First-principles data

The (210) surface plane of galena (PbS) (outermost layer PbS, subsurface PbS) was studied in r2SCAN+rVV10, where its surface energy equals 0.45 J/m2. Within r2SCAN+rVV10 shifted to the HSE06 gap, RaP3 (C2/m) is found to have a computed onset–gap separation (E_onset − E_gap) of 0.62 eV, an optical absorption edge at 10 μm⁻¹ (direct transitions only) of 2.26 eV, an absorption coefficient at 589 nm from direct transitions of 5.7 per μm and a limiting efficiency of a 0.5-micrometre-thick solar cell based on the direct absorption spectrum of 20.9 %. CuMoO₄-III was studied in r²SCAN, where its magnetic moment per atom equals 0.00 μB/atom. Within r2SCAN+rVV10, Tl₂HgHfCl₆ (R3) is found to have a distance to the convex hull of 104 meV atom⁻¹, an E_coh of 3.55 eV atom⁻¹, a mass density of 5.06 g/cm3 and a formation energy with SOC of -1.501 eV atom⁻¹. rhombohedral CdCl₂ (0001) deposited on hexagonal MoS₂ (0001) was studied in r2SCAN+rVV10, where its W_sep equals 0.239 J/m2, its shortest film–substrate distance equals 3.46 Å and its interfacial dipole shift equals -0.0389 eV. Ca2Pt7AlAs3 (I-4m2) was studied in r²SCAN, where its heat of formation equals -0.86 eV atom⁻¹. ZnFe₃(P₂O₇)₂ (P2₁/c) was studied in r2SCAN+U, where its conduction-band effective mass equals 0.65 mₑ. Pu2MnH6 (Fm-3m) was studied in HSE06, where its computed spin-resolved band gap (one channel) equals 3.28 eV. An indium vacancy defect in MgIn₂SnAs₄ (I4̄2m) (at the allowed chemical potentials that minimize its formation energy) was studied in r2SCAN+rVV10 with HSE06 band edges (remark: further charges may be stable), where its ΔHf (EF = E_VBM + Eg/2) equals 2.16 eV. Within r²SCAN, alpha-Zr(HPO₄)₂·H₂O is found to have a r2SCAN band gap without spin-orbit coupling of 5.57 eV. Within r²SCAN, BaPdInSi₂ (I4mm) is found to have a ρλ along the worst axis of 21.6 ×10⁻¹⁶ Ω m². Within r2SCAN with HSE06 band edges, ScPd on 4H-SiC(000-1) (remark: this method failed its lab check) is found to have an electron Schottky barrier of 1.57 eV and a hole Schottky barrier of 1.56 eV. Ba₂ZrOSe₃ (Immm) was studied in r2SCAN+rVV10, where its avg. Bader charge (Ba) equals 1.46 e, its avg. Bader charge (Zr) equals 2.32 e, its avg. Bader charge (O) equals -1.32 e and its avg. Bader charge (Se) equals -1.30 e. The (101̄0) surface plane of Ba₂MgAu₆Si (R3̄m) (d_slab = 7.8 Å) was studied in HSEsol (remark: doubtful: it includes the strain energy of another functional's geometry), where its surface energy equals 0.72 J/m2. BeAg2TiSe4 (I-4) was studied in SevenNet-0 (machine-learned potential), where its lowest zone-center optical phonon frequency (negative if imaginary) equals 20.89 1/cm. Ba2PtAu (Fm-3m) was studied in r²SCAN, where its reflectance (λ = 450 nm) equals 46 %, its reflectance (λ = 550 nm) equals 44 %, its reflectance (λ = 633 nm) equals 32 % and its reflectance (λ = 650 nm) equals 31 %.